Calculated properties

PBE0 predicts that PbCl2-type barium bromide has an E_f of -2.47 eV atom⁻¹. Experiment gives it a formation enthalpy of -757.3 kJ/mol (298 K).
phonons alone in r2SCAN, at 300 K predicts that intermetallic Pd5CuZn3 (I4mm) (spin-orbit: if heavy) has a r2SCAN electron-phonon resistivity at 300 K, SOC-corrected where applicable of 3.73 μΩ cm and an electronic mean free path ℓ at T = 300 K from r²SCAN, with any spin–orbit coupling correction included of 36.9 nm.
r2SCAN+U gives NH4NaMnP2O7·3H2O (Cc) a T_CW of -8.3 K.
r2SCAN+rVV10 gives ordered Sr1.5Ca0.5Pd (C2/m) a mean Bader effective charge Q_B of Sr of 0.88 e, a mean Bader effective charge Q_B of Ca of 0.94 e and a mean Bader effective charge Q_B of Pd of -1.78 e.